Task: estimate the r2SCAN with HSE06 band edges result for C on O's site in La5O2NS4 in C2/m (site 4i at 0.5 0 0.09) (remark: further charges may be stable).
Answer: (1−/2−) defect level above the top of the valence band 1.58 eV and (1−/2−) defect level below the bottom of the conduction band 0.69 eV

Task: estimate the r2SCAN with HSE06 band edges result for a fluorine dopant on an oxygen site (FO) in Ag10Si4O13 in P-1, No. 2 (Wyck. 2i, x/a = 0.02, y/b = 0.79, z/c = 0.12).
Answer: (1+/0) defect level above the top of the valence band 1.58 eV and (1+/0) defect level below the bottom of the conduction band 0.05 eV

Task: estimate the HSE06 result for a gallium–gallium defect pair (GaSi–GaSi) in low quartz (SiO2) (remark: the host may rearrange around Ga_Si–Ga_Si(+1)).
Answer: (1+/0) defect level above the top of the valence band 0.28 eV and (1+/0) defect level below the bottom of the conduction band 7.51 eV

Task: estimate the DD-RSH-CAM result for In on Cd's site in MgCdTe2 in Pmc21 (remark: further charges may be stable).
Answer: (1+/1−) defect level above the top of the valence band 2.30 eV and (1+/1−) defect level below the bottom of the conduction band 0.67 eV

Q: What does r2SCAN+rVV10 with HSE06 band edges give for Cl on S's site in Ba3ThSe5S2 in Imm2?
A: The (1+/0) defect level above the top of the valence band is 0.80 eV, the (1+/0) defect level below the bottom of the conduction band is 1.69 eV, the (0/1−) defect level above the top of the valence band is 0.86 eV and the (0/1−) defect level below the bottom of the conduction band is 1.62 eV.

Q: What does r2SCAN with HSE06 band edges give for Ga on Ge's site in Ba2Ge in Pnma?
A: The (0/1−) defect level above the top of the valence band is 0.30 eV and the (0/1−) defect level below the bottom of the conduction band is 0.01 eV.

Q: What does r2SCAN with HSE06 band edges give for a lanthanum dopant on a mercury site (LaHg) in ordered Hg0.5Zn0.5S in Cm, No. 8 (position 2a, x/a = 0.24, y/b = 0, z/c = 0.73)?
A: The (1+/0) defect level above the top of the valence band is 1.51 eV and the (1+/0) defect level below the bottom of the conduction band is 0.01 eV.

Task: estimate the r2SCAN with HSE06 band edges result for a molybdenum interstitial (Mo(i)) in rhombohedral BaTiO3 (remark: further charges may be stable).
Answer: (3+/2+) defect level above the top of the valence band 2.59 eV and (3+/2+) defect level below the bottom of the conduction band 1.37 eV